First-principles data

[HSE06 with spin–orbit coupling] Sn3As2Te2S4 (#166): undoped carriers of each sign (300 K) = 2e+17 per cm³, undoped carriers of each sign (600 K) = 3.6e+18 per cm³, undoped carriers of each sign (900 K) = 1.5e+19 per cm³
[HSE06 with spin–orbit coupling] ScBiTe3 (#160): undoped carriers of each sign (300 K) = 1.5e+18 per cm³, undoped carriers of each sign (600 K) = 6.9e+18 per cm³, undoped carriers of each sign (900 K) = 1.8e+19 per cm³